{"formula": "Zn3SSeTe", "sg": "Imm2", "case": "+1.5% uniaxial strain along [010]", "xc": "r2SCAN meta-GGA", "longest Se bond length in the first coordination shell [Å]": 2.473, "strain averaged over the two transverse directions [%]": -0.435}
{"formula": "N2SeS2O2", "sg": "No. 15", "case": "under 1.5 GPa pressure", "xc": "r2SCAN+D3(BJ)", "longest Se bond length in the first coordination shell [Å]": 1.810, "volume change [%]": -8.558}